Calculated properties

GaAlN2 (R-3m) by PET-OMat-S (machine-learned potential) => unit-cell volume (hexagonal axes, 12 atoms) 108.9 Å³, volume per atom 9.071 Å³
CsTl2Bi2Cl9 (P-3m1) by r2SCAN+rVV10 => unit-cell volume (14 atoms) 442.8 Å³
WC-type NbN (P-6m2) by PBEsol => unit-cell volume 21.19 Å³, number of formula units Z 1, volume per atom 10.59 Å³
Hg5TeS4 (I-4m2) by r2SCAN+rVV10 => unit-cell volume 545.8 Å³, number of atoms in the cell 20
CoPt6In (P4/mmm) by PET-OMat-S (machine-learned potential) (remark: not the ground state) => unit-cell volume 125.1 Å³, number of atoms in the cell 8, volume per atom 15.63 Å³
RbNa2LaBr6 (R3) by r2SCAN+rVV10 => unit-cell volume (hexagonal axes) 1025 Å³, number of formula units Z 3, volume per atom 34.18 Å³
PtCu2 (Fm-3m) by HSE06 => unit-cell volume 193.8 Å³, number of atoms in the cell 12
Nb3SbTe3 (P6_3/m) by r2SCAN+rVV10 => unit-cell volume 360.1 Å³, number of atoms in the cell 14, volume per atom 25.72 Å³
CeHf3O8 (P-1) by r2SCAN => unit-cell volume 293.3 Å³, number of atoms in the cell 24
NaReF8 (P4/nmm) by r2SCAN => unit-cell volume (20 atoms) 241.8 Å³
Cu2Sn3 (P-3m1) by r2SCAN+SOC => unit-cell volume (Z = 1) 105.3 Å³
BaMgCu2Si2 (P-3m1) by MACE-MPA-0 (machine-learned potential) => unit-cell volume (6 atoms) 120.8 Å³
Sr3TeO6 (Pa-3) by PBEsol => unit-cell volume 608.8 Å³, number of formula units Z 4
IrCuGa2 (P4/mmm) by r2SCAN+SOC => unit-cell volume (4 atoms) 54.20 Å³
PbHg2F4 (P4/nmm) by r2SCAN => unit-cell volume 245.3 Å³, number of formula units Z 2
Pt3Ag2 (C2/m) by PBEsol => unit-cell volume 154.9 Å³, number of formula units Z 2, volume per atom 15.49 Å³
MgCoNi (Imma) by r2SCAN => unit-cell volume 157.8 Å³, number of atoms in the cell 12
K2NaLiTe2 (P-4m2) by PBEsol => unit-cell volume 190.8 Å³, number of formula units Z 1
HgCdSn2Sb4 (I-4) by HSE06 => unit-cell volume 557.1 Å³, number of formula units Z 2, volume per atom 34.82 Å³
YSc7Rh2 (Pc) by PBE => unit-cell volume 459.8 Å³, number of atoms in the cell 20
CdZnTe2 (P-4m2) by r2SCAN => unit-cell volume 127.4 Å³, number of formula units Z 1
Sn3GeTe4 (Pm-3m) by PBE => unit-cell volume 252.5 Å³, number of formula units Z 1
VB3 (C2/m) by PET-OMat-S (machine-learned potential) => unit-cell volume 124.8 Å³, number of atoms in the cell 16
MoAlB4 (P6/mmm) by r2SCAN => unit-cell volume 51.60 Å³, number of formula units Z 1, volume per atom 8.599 Å³
Sr2TiPt4Ga3 (P-4m2) by SevenNet-l3i5 (machine-learned potential) => unit-cell volume 202.9 Å³, number of formula units Z 1
InSnSb (F-43m) by PET-OMAD-S (machine-learned potential) => unit-cell volume 372.0 Å³, number of formula units Z 4
Y6Ag4AlGa (C2/m) by r2SCAN => unit-cell volume 569.1 Å³, number of formula units Z 2, volume per atom 23.71 Å³
alpha-Bi2SeO5 by rVV10 => unit-cell volume 1051 Å³, number of formula units Z 8, volume per atom 16.43 Å³
Hf2NbGe2 (P4/mbm) by r2SCAN+SOC => unit-cell volume 179.8 Å³, number of formula units Z 2
scheelite ZrGeO4 by MACE-MPA-0 (machine-learned potential) => unit-cell volume (Z = 4) 260.9 Å³, volume per atom 10.87 Å³
eta-UO3 by r2SCAN+rVV10 => unit-cell volume 211.3 Å³, number of formula units Z 4
TaB (I4_1/amd) by r2SCAN => unit-cell volume (16 atoms) 179.7 Å³